Within r2SCAN+rVV10, triclinic BiO<sub>5</sub>Ru [P-1] is found to have a cell volume of 585.5 Å³, a number of atoms in the cell of 42 and a volume per atom of 13.94 Å³.
monoclinic Ag<sub>2</sub>LiO<sub>4</sub>V [Pc] was studied in r²SCAN, where its cell volume equals 211.2 Å³ and its number of formula units Z equals 2.
Within PET-OMAD-S (machine-learned potential), orthorhombic Al<sub>4</sub>BSb<sub>5</sub> [Imm2] is found to have a cell volume (20 atoms) of 530.8 Å³.
orthorhombic Al<sub>2</sub>SSe<sub>3</sub>Sn<sub>2</sub> [Fmm2] was studied in GGA-PBEsol, where its cell volume equals 793.3 Å³ and its number of formula units Z equals 4.